Au5Rb7O2 [Immm, no. 71] was studied in DFT-r2SCAN, where its unit cell volume (Z = 2) equals 878.6 Å³.
NbTiN2 [I41/amd, no. 141] was studied in SevenNet-l3i5 (machine-learned potential), where its unit cell volume equals 165.5 Å³, its number of formula units Z equals 4 and its volume per atom equals 10.34 Å³.